First-principles data

Formula & Space group & Method & Average volume per atom [Å3/atom] \\
\hline
Ga4PAsSb2 & Pmm2 & DFT-LDA & 24.2 \\
ZnMg12Ca16 & Cm & r2SCAN meta-GGA & 32.3 \\
Cd2CoMn & P4/mmm & rMS-RPBEl & 16.6 \\
Al3Ga4Y2 & Cmce & r2SCAN meta-GGA & 19.0 \\